- orthorhombic RaAlInTe4 [I222], ε_[100] = -2.4%, uniaxial: r2SCAN+rVV10 strain energy Es 3.361 meV/atom, uniaxial stress (+ tensile, − compressive) -1.187 GPa
- cubic Na4Ga3Ge3O12I [P-43n], at a temperature of 600 K: DFT (r2SCAN) lattice thermal conductivity 1.4 W m⁻¹ K⁻¹, lattice contribution to thermal conductivity in the isotopically pure limit 1.4 W m⁻¹ K⁻¹, phonon thermal conductivity κph in grains of size 100 nm 1.1 W m⁻¹ K⁻¹, lattice thermal diffusivity (D_lat) 0.61 mm²/s, CV per unit volume 2.21 MJ/(m³ K), anharmonic phonon linewidth as a percentage of phonon frequency (weighted by heat capacity) 6.4
- monoclinic LaHf4Mo2 [Pm]: DFT (r2SCAN) D_calc 10.97 g/cm³, energy relative to the most stable decomposition products 72 meV/atom, cohesive energy Ec 5.80 eV/atom, D(EF) 0.69 per eV per atom
- monoclinic BaAgBiS3 [P2_1/m]: r2SCAN+rVV10 calculated minimum direct energy gap 1.47 eV, calculated band gap in the presence of spin-orbit coupling 0.88 eV
- rhombohedral Sn3GeSi2N8 [R3m], neutral Sn-on-Si antisite defect (4-fold site), 28-atom host supercell, chemical potentials taken from the elemental phases: optPBE-vdW ΔEf 2.01 eV
- rhombohedral In2(CN2)3 [R-3c], free carriers (electrons): HSE06 + SOC thermopower at 900 K for a doping level of 1e+18 cm⁻³ -623 uV/K, thermopower at 900 K for a doping level of 1e+19 cm⁻³ -425 uV/K, thermopower at 900 K for a doping level of 1e+20 cm⁻³ -233 uV/K, thermopower at 900 K for a doping level of 1e+21 cm⁻³ -81 uV/K
- orthorhombic Ag2SnTe2Se [Cmc2_1]: r2SCAN+rVV10 compression modulus 45 GPa
- tetragonal Ni9Ga2As [P4/mmm], neutral Ga monovacancy, 48 atoms per supercell: PBEsol+DMFT largest screened d-shell local moment in the paramagnetic phase 0.245 μB, instantaneous d-shell moment (maximum over sites) 1.029 μB
- LaPS4 [I41/acd], Cl on S's site, site 32g at 0.1 0.11 0.0: r2SCAN+rVV10 with HSE06 band edges number of unpaired electrons in the +1 charge state 0.00, number of unpaired electrons in the 0 charge state 1, number of unpaired electrons in the -1 charge state 0.00
- monoclinic Tl2PbHgO2 [P2_1/m]: r2SCAN+rVV10 average net Bader charge per Tl atom 0.60 e, average net Bader charge per Pb atom 1.24 e, average net Bader charge per Hg atom -0.06 e, average net Bader charge per O atom -1.18 e
- monoclinic Tl3Ce2CrSe6 [C2/m]: r2SCAN+rVV10 calculated band gap in the semiconducting spin channel 1.39 eV
- SiN2O7 [Pc]: r2SCAN+rVV10 D_calc 2.15 g/cm³, energy relative to the most stable decomposition products 22 meV/atom, cohesive energy Ec 4.48 eV/atom
- delta-GeS2 [I41/acd], O on S's site, site 32g at 0.03 0.01 0.88, in the growth that favours it most: r2SCAN+rVV10 with HSE06 band edges (remark: further charges may be stable) E_form (EF at midgap) 0.52 eV
- cubic Ba2NbSnO6 [Fm-3m]: hybrid DFT (HSE06) lowest zone-center optical phonon frequency (negative if imaginary) -94.64 cm⁻¹
- orthorhombic V5Rh6Zn [Immm]: DFT (r2SCAN) plasma frequency 2.75 eV, rms Fermi velocity ⟨v_F²⟩^(1/2) 2.70 ×10⁵ m/s, ρλ 19.2 ×10⁻¹⁶ Ω m², ħω_p,min 1.95 eV, maximum plasma energy ħω_p 3.25 eV, ρλ product along the best axis 13.0 ×10⁻¹⁶ Ω m²
- Pbcn CaB2O4(001) on F-43m BAs(110): r2SCAN+rVV10 ideal work of separation 0.428 J/m^2, shortest nearest-neighbour distance across the interface 1.50 Å, dipole potential step across the interface -1.74 eV
- ScZr4B4C3 [P3m1]: DFT (r2SCAN) unscreened plasma frequency ωp from the r²SCAN functional 2.78 eV, 300 K resistivity of 8-nm-wide square nanowires calculated with the r²SCAN functional 61.0 micro-ohm cm, phonon-limited resistivity at 77 K from the Ziman formula (r2SCAN) 2.56 micro-ohm cm, electron transport lifetime τtr at 300 K (Drude model, r2SCAN) 12.7 fs, phonon-limited TCR at 300 K 0.505 % per K, resistivity anisotropy ρ_max/ρ_min (r2SCAN) 2.62
- CaMg2Ga6 [Immm]: DFT (r2SCAN) ρλ along the worst axis 35.7 ×10⁻¹⁶ Ω m²
- orthorhombic NiRuZnAl [Pmmm]: DFT (r2SCAN) imaginary dielectric function ε2 (interband only) at 3 eV 12, imaginary dielectric function ε2 (interband only) at 5 eV 5.5
- orthorhombic Ca2MgSb2 [Cmc2_1]: r2SCAN+rVV10 phonon free energy at 50 K 26 meV/atom, phonon free energy at 100 K 21 meV/atom, phonon free energy at 200 K -1 meV/atom, phonon free energy at 298 K -35 meV/atom, phonon free energy at 600 K -181 meV/atom, phonon free energy at 1000 K -436 meV/atom
- monoclinic Ge3AsP2 [C2/m], at a temperature of 300 K: r2SCAN+rVV10 lattice thermal conductivity 20 W m⁻¹ K⁻¹, lattice contribution to thermal conductivity in the isotopically pure limit 22 W m⁻¹ K⁻¹, phonon thermal conductivity κph in grains of size 100 nm 8.7 W m⁻¹ K⁻¹, lattice thermal diffusivity (D_lat) 12 mm²/s, CV per unit volume 1.67 MJ/(m³ K), anharmonic phonon linewidth as a percentage of phonon frequency (weighted by heat capacity) 0.34
- tetragonal YNi2Ga2 [I4/mmm]: DFT (r2SCAN) unscreened Drude plasma energy 5.92 eV, minimum unscreened ħω_p over polarizations 4.49 eV, lowest plasmon energy ħω_pl 13.96 eV, LSPR quality factor −ε′/ε″ (λ = 633 nm) 0.72, αs (opaque sample) 35 %, fraction of daylight transmitted by a 10-nm-thick film 35 %
- tetragonal MgTiRh [P4/nmm]: DFT (r2SCAN) g(EF) 0.50 per eV per atom
- P4/nmm SrHBr(001) on R-3m RbLaS2(10-14): r2SCAN+rVV10 ideal work of separation 0.214 J/m^2, shortest nearest-neighbour distance across the interface 3.51 Å, dipole potential step across the interface 0.00846 eV
- IrSb2 [P21/c], at 300 K: DFT (r2SCAN) lattice thermal conductivity 18 W m⁻¹ K⁻¹, lattice contribution to thermal conductivity in the isotopically pure limit 19 W m⁻¹ K⁻¹, phonon thermal conductivity κph in grains of size 100 nm 8.7 W m⁻¹ K⁻¹, lattice thermal diffusivity (D_lat) 10 mm²/s, CV per unit volume 1.77 MJ/(m³ K), anharmonic phonon linewidth as a percentage of phonon frequency (weighted by heat capacity) 0.23
- tetragonal Ti2IrPdCu2Ga2 [P-4m2]: DFT (r2SCAN) Vzz at the Ti nucleus -1.78 ×10²¹ V/m², asymmetry parameter of the electric field gradient at Ti 0.85, absolute value of the nuclear quadrupole coupling constant of titanium 10.6 MHz, highest nuclear quadrupole resonance frequency of titanium 2.10 MHz, Vzz at the Pd nucleus -0.63 ×10²¹ V/m², asymmetry parameter of the electric field gradient at Pd 0.00
- SiAs2Te4 [R-3m]: HSE06 + SOC intrinsic a-axis conductivity per unit relaxation time (σa/τ) at T = 300 K 2.3 ×10¹⁸ per Ω m s, intrinsic a-axis conductivity per unit relaxation time (σa/τ) at T = 600 K 10 ×10¹⁸ per Ω m s, undoped electrical conductivity over relaxation time along the c axis at 300 K 1.2 ×10¹⁸ per Ω m s, undoped electrical conductivity over relaxation time along the c axis at 600 K 5.2 ×10¹⁸ per Ω m s, undoped electrical conductivity over relaxation time along the c axis at 900 K 12 ×10¹⁸ per Ω m s
- orthorhombic CaIn2Se4 [Cccm]: r2SCAN and r2SCAN+rVV10 frequency of the highest polar LO mode 245 cm⁻¹
- monoclinic TaNbSi3As [Cm]: AM05 (remark: doubtful: it includes the strain energy of another functional's geometry) formation energy from the elements -0.22 eV/atom
- tetragonal KBeAsO4 [I-4]: hybrid DFT (HSE06) calculated bandgap 6.46 eV
- monoclinic C4H2N4S4 [C2/c]: r2SCAN+rVV10 distance to the convex hull 359 meV/atom, cohesive energy Ec 4.52 eV/atom, D_calc 1.97 g/cm³
- monoclinic LaAg4In3(SeO4)8 [C2/m], (20-1) face: DFT (r2SCAN) surface formation energy 0.29 J/m^2